First-principles data

formula & case & method & remark & result \\
\hline
Si(001)/NiSi(212) heterointerface with In atoms occupying Si sites & 2D concentration of 1.69×10¹⁴ atoms per cm² & r2SCAN & the contact is strongly strained; an idealized interface; this method failed its lab check & energy difference ΔE (Si site in the bulk-like region of NiSi minus main interfacial site) 0.90 eV \\
Si(001)/NiSi(212) heterointerface with N atoms occupying Si sites & 2D concentration of 1.69×10¹⁴ atoms per cm² & r2SCAN & another sort of site lies lower; the contact is strongly strained; an idealized interface; this method failed its lab check & energy of an interstitial in bulk Si relative to the main interface site 1.29 eV; ΔE vs. main interface site (Si site, Si interior) 1.34 eV; relative energy (Si site in the 7th atomic layer of Si vs. main interface site) 1.35 eV; E$_{rel}$ (substitutional, Si atomic layer 3, main interface site = 0) 0.15 eV; E$_{rel}$ (substitutional, Si atomic layer 2, main interface site = 0) 0.00 eV; energy at an interstitial site in the interface with respect to the main interfacial site -0.93 eV \\
interstitial H at the NiSi(101)/Si(111) interface & 2D concentration of 1.95×10¹⁴ atoms per cm² & r2SCAN & an idealized interface; this method failed its lab check & energy of an interstitial in bulk Si relative to the main interface site 1.69 eV; energy at an interstitial site in the interface with respect to the main interfacial site 0.00 eV; energy difference, bulk interstitial in NiSi minus principal interface site 1.02 eV \\
Si(001)/HfSi$_{2}$(010) heterointerface with As atoms occupying Si sites & 2D concentration of 1.69×10¹⁴ atoms per cm² & r2SCAN & the contact is strongly strained; an idealized interface; this method failed its lab check & energy difference ΔE (Si site in the bulk-like region of HfSi$_{2}$ minus main interfacial site) -0.03 eV \\